Computed values

ScP2S4I (P4/mmm)
functional: GGA-PBEsol
volume of the unit cell: 191.3 Å³
number of formula units Z: 1

SrCu2Te2 (I4/mmm)
functional: BLYP
volume of the unit cell: 266.5 Å³
number of formula units Z: 2
volume per atom: 26.65 Å³

BaIr (P6_3/mmc)
functional: DFT-LDA
volume of the unit cell: 114.1 Å³
number of atoms in the cell: 4

Na2TlAlF6 (R3)
functional: r²SCAN
volume of the unit cell (hexagonal axes, Z = 3): 430.5 Å³

GeGa2S4 (I-4m2)
functional: DFT-LDA
volume of the unit cell: 249.8 Å³
number of atoms in the cell: 14

Fr2InBr5 (P4/mmm)
functional: r²SCAN+rVV10
volume of the unit cell (Z = 1): 325.8 Å³

NaLiBe2N2 (P-1)
functional: r²SCAN+rVV10
volume of the unit cell: 115.1 Å³
number of formula units Z: 2

Heusler Ni2MnSn
functional: PBE+D3
volume of the unit cell (16 atoms): 215.0 Å³

SnGe6S2Se5 (C2/m)
functional: GGA-PBEsol
volume of the unit cell: 601.0 Å³
number of atoms in the cell: 28

wurtzite InAs (P6_3mc)
functional: GGA-PBE
volume of the unit cell (4 atoms): 117.6 Å³
volume per atom: 29.41 Å³

CuSbTeO6 (P-31c)
functional: r²SCAN+U
volume of the unit cell (18 atoms): 222.3 Å³
volume per atom: 12.35 Å³

Lu2Cu2S5 (P4_2/m)
functional: HSEsol
volume of the unit cell: 341.5 Å³
number of formula units Z: 2
volume per atom: 18.97 Å³